crystal, space group, system, functional, result
CeNiRbS3, "Cmcm, orthorhombic", -, r2SCAN+rVV10, elastic constant (C44) 9.4 GPa; elastic constant (C55) 30.2 GPa; elastic constant (C66) 20.7 GPa
AgNi2AlO4, I-42m, -, rVV10, net magnetic moment 0.5 μB/atom
Er2Sn2O7, Fd-3m, -, r2SCAN, vibrational free energy (50 K) 64 meV/atom; vibrational free energy (100 K) 62 meV/atom; vibrational free energy (200 K) 52 meV/atom; vibrational free energy (298 K) 34 meV/atom; vibrational free energy (600 K) -57 meV/atom; vibrational free energy (1000 K) -233 meV/atom
Sr2InTaO6, P21/c, "Sr vacancy, in the growth that favours it most", r2SCAN with HSE06 band edges, formation energy with Fermi level in mid gap 0.36 eV
Ba3Nb2S7, I4/mmm, (001) surface, r2SCAN, surface energy 0.4 J/m2
Rb2TaCl4F2, C2/m, -, r2SCAN+rVV10, "sizes of spin moments (with spin-orbit coupling, Ta) 0.33 μB"
Ba5Re3O11, Immm, -, HSE06, calculated least direct gap 2.14 eV; density 8.37 g/cm³; energy above competing phases 48 meV/atom
F3PS, "Pmn21, orthorhombic", pressure: 0.5 GPa, r2SCAN+D3(BJ), lowest optical phonon at the zone centre (negative if imaginary) 51.58 cm⁻¹